Calculations on orthorhombic Ag2PbS2Te [Imm2] with r2SCAN+rVV10 yield a total spin moment of 0.00 μB per formula unit.

Calculations on orthorhombic CrCuSe4Zr [Imma] with r2SCAN+rVV10 yield a total spin moment of 0.00 μB per formula unit.

With r²SCAN, we obtain for anatase O2Ti a total spin moment of 0.00 μB per formula unit.

With MS-B86bl, we obtain for orthorhombic Co2Cu2Pt [Immm] (remark: another spin order may be lower) a total spin moment of 3.87 μB per formula unit.